Computed values

K3Ho2YSe6 (C2/m) was studied in r2SCAN+rVV10, where its closest Ho–Se contact distance equals 2.86 angstrom, its closest Y–Se contact distance equals 2.87 angstrom and its closest K–Se contact distance equals 3.26 angstrom.
Within PBEsol, Nb8W (I4/mmm) is found to have an incompressibility of 193 GPa.
Within EAM (force field), Ta2TiCo9 (P-3m1) (-1.5% biaxial strain in the (0001) plane) is found to have an average volume per atom of 12.2 Å³ per atom.
Within SG4, Ta5Ga3 (I4/mcm) is found to have a DOS near EF (about ±0.4 eV) of 0.590 states/eV per atom.
Ni7ZnAs2 (I4/mmm) was studied in r2SCAN, where its bare intraband plasma frequency ħω_p equals 4.05 eV, its lowest unscreened intraband plasma energy over electric-field directions equals 3.78 eV, its lowest plasmon frequency equals 17.08 eV, its −ε1/ε2 at 633 nm equals 0.46, its solar absorptivity of the opaque material equals 36 % and its daylight transmission at 10 nm thickness equals 27 %.
LaAsP4 (P2_1/m) was studied in HSE06 with spin–orbit coupling, where its S (undoped, third-best conducting axis, 600 K) equals -349 μV K⁻¹ and its S (undoped, third-best conducting axis, 900 K) equals -262 μV K⁻¹.
Within r2SCAN+U, Fe2V2O7 (Fdd2) is found to have an incompressibility of 67 GPa.
Within r2SCAN+rVV10 with HSE06 band edges, monolayer PtSeTe stacked on monolayer WSSe (remark: this method failed a lab check: barrier for holes) is found to have an Ev(bottom layer) - Ev(top layer) of -0.382 eV.
ScCu4P2 (P4_2/mnm) was studied in r2SCAN (remark: metallic, and in good metals electrons carry most of the heat), where its B/G ratio equals 2.27, its longitudinal speed of sound equals 5.88 km s⁻¹, its sound velocity vT (shear mode) equals 3.10 km s⁻¹, its Debye-averaged speed of sound equals 3.46 km s⁻¹, its characteristic Debye temperature Θ equals 436 K and its theoretical minimum κL equals 1.2 W/mK.
tetragonal CsAuCl3 perovskite (I4/mmm) was studied in r2SCAN+rVV10, where its Cs 5p orbital occupancy per atom equals 6.0, its mean energy of the filled cesium 5p states measured from the valence band edge equals -7.28 eV, its Au 5d orbital occupancy per atom equals 9.3, its mean energy of the filled gold 5d states measured from the valence band edge equals -3.38 eV, its Cl 3p orbital occupancy per atom equals 5.5 and its mean energy of the filled chlorine 3p states measured from the valence band edge equals -2.83 eV.
Pb2CdPuO6 (C2/m) was studied in r2SCAN shifted to the HSE06 gap, where its calculated offset of the absorption onset above the band gap equals 0.04 eV, its direct optical absorption onset E_onset at 10 μm⁻¹ equals 3.26 eV, its 589 nm absorption coefficient due to k-conserving transitions equals 0.00 per μm and its ideal PCE at 0.5 μm absorber thickness (direct transitions only) equals 8.0 %.
Ba2YAlS5 (Cmc2_1) was studied in r2SCAN+rVV10 shifted to the HSE06 gap, where its real part of the refractive index for E ∥ a at 589 nm equals 2.33, its RI at 589 nm (along b) equals 2.29 and its refractive index for 589 nm light polarised parallel to the c-axis equals 2.29.
Ta_{Ca} in Ba4SrCa2 (R-3m) (25% Ta) was studied in r2SCAN+SOC, where its DOS near EF (about ±0.4 eV) equals 1.466 states/eV per atom.
Within HSE06, Ba8Bi5F (I-4) is found to have a calculated VBM–CBM gap of 0.87 eV.
strontium thioindate (SrIn2S4) (Fddd) was studied in r2SCAN+rVV10 and r2SCAN, where its vibrational frequency with the highest IR intensity equals 332 cm^-1, its highest infrared intensity among the vibrational modes equals 251 km/mol, its total integrated IR intensity equals 2218 km/mol and its highest LO frequency of the IR-active modes equals 364 cm^-1.
Ba2CrZrO6 (I4/mmm) was studied in r2SCAN+U, where its magnitude of e²qQ/h at the Cr site equals 29.1 MHz, its highest NQR transition frequency for Cr equals 14.5 MHz, its electric field gradient (EFG) Vzz at zirconium nuclei equals -3.87 ×10²¹ V/m², its asymmetry parameter η of the Zr EFG tensor equals 0.00, its magnitude of e²qQ/h at the Zr site equals 16.5 MHz and its highest NQR transition frequency for Zr equals 4.94 MHz.
Tl6SeSF2 (P1) was studied in r2SCAN+rVV10, where its Tl 6s orbital occupancy per atom equals 1.7, its mean energy of the filled thallium 6s states measured from the valence band edge equals -4.60 eV, its Tl 6p orbital occupancy per atom equals 0.9, its mean energy of the filled thallium 6p states measured from the valence band edge equals -3.17 eV, its Se 4p orbital occupancy per atom equals 4.5 and its mean energy of the filled selenium 4p states measured from the valence band edge equals -1.90 eV.
Within r2SCAN, Y2RuIrGa (Imm2) is found to have a real part of the dielectric function at 633 nm of 1.9 and an imaginary part of the dielectric constant at a wavelength of 633 nm of 15.
ZrFeNiAl (F-43m) was studied in r2SCAN, where its absorption cross section per unit volume of a small sphere in water from 400 to 700 nm equals 13 μm²/μm³ and its absorption cross section per unit volume of a small sphere in water from 700 to 1350 nm equals 6.5 μm²/μm³.
Within r2SCAN, In2Ga9Sn (P4/mmm) is found to have an electric field gradient (EFG) Vzz at indium nuclei of -0.28 ×10²¹ V/m², an asymmetry parameter η of the In EFG tensor of 0.00, a magnitude of e²qQ/h at the In site of 5.20 MHz, a highest NQR transition frequency for In of 0.867 MHz, an electric field gradient (EFG) Vzz at tin nuclei of -0.84 ×10²¹ V/m² and an asymmetry parameter η of the Sn EFG tensor of 0.00.
Hf4ZrMnSb2 (I4/mcm) was studied in r2SCAN, where its Hf 5d orbital occupancy per atom equals 3.1, its centroid of the occupied Hf 5d PDOS (EF = 0) equals -2.01 eV, its Zr 4d orbital occupancy per atom equals 3.4, its centroid of the occupied Zr 4d PDOS (EF = 0) equals -1.83 eV, its Mn 3d orbital occupancy per atom equals 5.7 and its centroid of the occupied Mn 3d PDOS (EF = 0) equals -2.32 eV.
Within r2SCAN, ZrTaCo (Fmmm) is found to have a C11 of 284 GPa, a C12 of 114 GPa, a C13 of 110 GPa, a C22 of 279 GPa, a C23 of 172 GPa and a C33 of 249 GPa.
Within r2SCAN with spin–orbit coupling, n-type conduction in indium trichloride (InCl3) (C2/m) is found to have a maximum PF/τ at room temperature of 6.0 ×10¹⁰ W/(m K² s), a maximum PF/τ at 600 K of 14 ×10¹⁰ W/(m K² s) and a maximum PF/τ at 900 K of 20 ×10¹⁰ W/(m K² s).
Within r2SCAN, Y8RuPd2 (C2/m) is found to have a net magnetic moment μ of 0.05 μB per atom.